DFT results

| Crystal | Space group | Case | Functional | Remark | Result | lab value |
|---|---|---|---|---|---|---|
| Ag2MgSnS4 | P-42m | Sr on Ag's site | r2SCAN with HSE06 band edges | further charges may be stable | number of unpaired spins in charge state +1 0.00; number of unpaired spins in charge state 0 1 | - |
| Au₂CaSc | P4/mmm, No. 123 | - | DFT-r2SCAN | - | real part of the dielectric constant at a wavelength of 633 nm -2.6; imaginary permittivity ε″ at 633 nm 4.3 | - |
| Be₃Ge₄MgP₈ | C2, No. 5 | under biaxial strain of -2.25% in the (001) plane | DFT-HSE06 | doubtful: two programs disagree under PBEsol | E_strained − E_unstrained 11.77 meV atom⁻¹ | - |
| Br₄InKZn | P2₁/m, No. 11 | - | r2SCAN+rVV10 shifted to the HSE06 gap | - | energy at which direct absorption first reaches 1 per micrometre 4.23 eV; calculated onset energy in excess of the band gap Eg 0.25 eV; energy at which direct absorption first reaches 10 per micrometre 4.45 eV; α at 589 nm (direct transitions only) 0.00 per μm; ideal solar cell efficiency for a 0.5 μm thick absorber with direct absorption only 0.0 % | - |
| Hf₂IrMn | P4/mmm, No. 123 | - | DFT-r2SCAN | - | ρ × λ (worst axis) 58.6 ×10⁻¹⁶ Ω m² | - |
| Zr6CO2N3 | C2/m | - | DFT-r2SCAN | - | N_4d(EF) of Zr in states/(eV·Zr atom) 0.59; N_2p(EF) of C in states/(eV·C atom) 0.11; N_2p(EF) of O in states/(eV·O atom) 0.090; N_2p(EF) of N in states/(eV·N atom) 0.11 | - |
| Ag₂BaGeS₃Se (101̄) surface | P1, No. 1 | terminated by a half-occupied layer of Ba, with S beneath, from the bulk band edges | DFT-HSE06 | - | surface ionisation energy 3.37 eV | - |
| KPN2 | I-42d | - | DFT-r2SCAN | - | energy offset between the first and second valence bands 0.00 eV | - |
| CsK₂O₂Pd | Pnnm, No. 58 | - | r2SCAN+rVV10 | - | Bader partial charge averaged over Cs sites 0.78 e; Bader partial charge averaged over K sites 0.79 e; Bader partial charge averaged over Pd sites 0.05 e; Bader partial charge averaged over O sites -1.20 e | - |
| LaScGe2O7 | C2 | holes | r2SCAN + spin-orbit coupling | - | max. power factor/τ (T = 300 K) 15 ×10¹⁰ W/(m K² s); max. power factor/τ (T = 600 K) 21 ×10¹⁰ W/(m K² s); max. power factor/τ (T = 900 K) 21 ×10¹⁰ W/(m K² s) | - |
| PSbY₃ | Pnma, No. 62 | - | r2SCAN+rVV10 | - | total ms (with SOC) 0.23 μB per formula unit | - |
| Co₂Pd₃Zn₄ | I4/mmm, No. 139 | double counting: fixed, bands: r2scan, kelvin: 600 | r2SCAN+DMFT at 600 K with a fixed double counting, paramagnetic | - | energy gap from paramagnetic DMFT 0.0 eV | - |
| La₄O₄Se₃ | Amm2, No. 38 | - | DFT-r2SCAN | - | a-axis lattice thermal conductivity at 300 K (r2SCAN, phonon BTE) 4.56 W m⁻¹ K⁻¹; component of the lattice thermal conductivity tensor along b at 300 K (DFT-r2SCAN, BTE) 5.78 W m⁻¹ K⁻¹; κL along c at 300 K (r2SCAN-BTE) 2.75 W m⁻¹ K⁻¹; phonon mean free path at which the normalized cumulative κL reaches 0.5 (BTE with r2SCAN, T = 300 K) 23.1 nm; r2SCAN-BTE orientationally averaged lattice thermal conductivity at 300 K in the isotopically pure limit 4.41 W m⁻¹ K⁻¹; four-phonon contribution to the total scattering rate of heat-carrying phonons at 300 K (BTE, r2SCAN) 6.4 % | - |
| Cs2RbNiBr6 | P-3m1 | - | r2SCAN+U+rVV10 | - | NN Ni–Br separation 2.54 Å; NN Rb–Br separation 3.35 Å; NN Cs–Br separation 3.61 Å | - |
| InTeZr | P4/nmm, No. 129 | - | AM05 | - | electronic DOS in a window of about ±0.2 eV centered on the Fermi energy 0.554 states/eV per atom | - |
| stannite CdCu₂GeS₄ | - | - | DFT-r2SCAN | signs depend on the cell's orientation | electronic part of the linear electro-optic coefficient r41 2.87 pm/V; electronic part of the linear electro-optic coefficient r63 3.10 pm/V | - |
| C₈H₇Co₂O₆P | Cc, No. 9 | - | r2SCAN+rVV10 | - | net magnetic moment μ 0.00 μB/atom | - |
| Al₃AsGaSb₃ | Pmm2, No. 25 | - | DFT-PBEsol | - | reciprocal of the direction-averaged inverse hole effective mass 0.137 mₑ; G_VRH 31.37 GPa; Hill-averaged Young's modulus 79.42 GPa; highest Γ-point phonon frequency of the simulation cell 341.4 cm-1; ΔH_mix relative to GaAl₃As₄ (Pmm2) and GaAl₃Sb₄ (Pmm2) 25.64 meV atom⁻¹; Poisson's ratio νH in the Hill approximation 0.266 | - |
| C₂Ge₂Si₃ | Cm, No. 8 | neutral missing C atom (site 2 of 4), supercell size: 42 atoms | DFT-HSE06 | - | electronic DOS in a window of about ±0.4 eV centered on the Fermi energy 0.101 states/eV per atom | - |
| B₂Mg₃O₆ | Pnnm, No. 58 | substitutional Be impurity at the B site | DFT-HSE06 | - | trap level Et − Ev (+1/0) 0.85 eV; trap depth Ec − Et (+1/0) 6.42 eV; trap level Et − Ev (0/-1) 1.46 eV; trap depth Ec − Et (0/-1) 5.81 eV | - |
| Ga4Al4TeSe3S4 | P3m1 | - | r2SCAN+D3(BJ) | - | ΔHf -0.81 eV/atom | - |
| Ca2HfSnN4 | P2/m | - | DFT-r2SCAN | - | electric field gradient (EFG) Vzz at hafnium nuclei 10.8 ×10²¹ V/m²; Hf-site field-gradient asymmetry parameter 0.55; absolute value of eQV_zz/h at the hafnium nucleus 878 MHz; maximum hafnium nuclear quadrupole resonance (NQR) frequency 182 MHz; electric field gradient (EFG) Vzz at tin nuclei 5.93 ×10²¹ V/m²; Sn-site field-gradient asymmetry parameter 0.35 | - |
| La5Ga2Te | I4/mcm | - | DFT-r2SCAN | - | DOS at EF 0.89 per eV per atom | - |
| LaS2 | Pnma | - | HSE06 + spin-orbit coupling | - | intrinsic electrical conductivity in the a direction divided by the relaxation time at 900 K 0.0037 ×10¹⁸ per Ω m s; ratio of b-axis electrical conductivity to relaxation time at 900 K without doping 0.0012 ×10¹⁸ per Ω m s; σc/τ (undoped, 900 K) 0.0030 ×10¹⁸ per Ω m s | - |
| bridgmanite (MgO₃Si) | Pnma, No. 62 | - | r2SCAN+U | - | B0 257 GPa | bulk modulus 246.4 GPa (perovskite (GdFeO3 type), Hill average) |
| AlInSb₂ | P4̄m2, No. 115 | interstitial Al | r2SCAN+rVV10 with HSE06 band edges | further charges may be stable | trap level Et − Ev (+1/0) 1.25 eV; trap depth Ec − Et (+1/0) 0.01 eV | - |
| ZrNbO4 | I41md | (110) surface, ending in 2 O over ZrNb | DFT-r2SCAN | - | work function φ 3.85 eV | - |
| TiCoSn | F-43m | - | vdW-DF-cx | - | Ti spin moment 0.00 μ_B; Co spin moment 0.00 μ_B | - |
| N₂Sr₂Zn | I4/mmm, No. 139 | substitutional O impurity at the N site, at the chemical potential limit most favorable to the defect | r2SCAN with HSE06 band edges | further charges may be stable | energy of formation for net charge -1 with the electron chemical potential at the VBM 3.26 eV | - |
| zinc-blende SeZn | - | diffusion of interstitial Mo, 3+ charge state, unpaired electrons: 3 | RPA+ on HSE06's orbitals | this method missed its lab check | migration barrier in all three dimensions 1.58 eV | - |
| La₂Mn₂NSi₂ | C2/m, No. 12 | - | DFT-r2SCAN | - | net magnetic moment μ 0.00 μB/atom | - |
| BaCo₄O₁₂Sb₂ | I4/m, No. 87 | at a temperature of 600 K | r2SCAN+U | - | median mean free path of heat-carrying phonons 22 nm; median group speed of heat-conducting phonon modes 3.2 km/s; median relaxation time τ of the heat carriers 6.3 ps | - |